First-principles data

Calculations on the N–B complex (N_Si–B_Si) in Si (elemental silicon) with HSE06 yield an association energy for Fermi energy at the valence band edge (> 0 is attractive) of 0.55 eV, an association energy for Fermi energy at mid-gap (> 0 is attractive) of 0.45 eV, an association energy for Fermi energy at the conduction band edge (> 0 is attractive) of -0.17 eV and an association energy for neutral defects (> 0 is attractive) of 1.02 eV.

With r²SCAN, we obtain for Pd2CuIn [Pmmn] a per-atom electron population of the occupied Pd(4d) states of 9.4, a centroid of the occupied Pd 4d PDOS (E_F = 0) of -3.14 eV, a per-atom electron population of the occupied Cu(3d) states of 9.8, a centroid of the occupied Cu 3d PDOS (E_F = 0) of -2.48 eV, a per-atom electron population of the occupied In(5s) states of 1.2 and a centroid of the occupied In 5s PDOS (E_F = 0) of -6.45 eV.

With r2SCAN+rVV10, we obtain for glassy La0.44Ta0.31Al0.25O1.81 (remark: a learned potential made the glass) a harmonic vibrational heat capacity per unit mass at 100 K of 0.155 kJ/(kg K), a harmonic vibrational heat capacity per unit mass at 150 K of 0.224 kJ/(kg K), a harmonic vibrational heat capacity per unit mass at 200 K of 0.277 kJ/(kg K), a harmonic vibrational heat capacity per unit mass at 250 K of 0.317 kJ/(kg K), a harmonic vibrational heat capacity per unit mass at 300 K of 0.347 kJ/(kg K) and a harmonic vibrational heat capacity per unit mass at 400 K of 0.386 kJ/(kg K).

Calculations on NbO2 (niobium(IV) oxide) [No. 14] with r²SCAN yield a modulus of rigidity of 97 GPa. In experiments on NbO2 (tetragonal, I41/a), the shear modulus is 97.7 GPa (298 K, Hill average from single-crystal constants, ultrasonic pulse).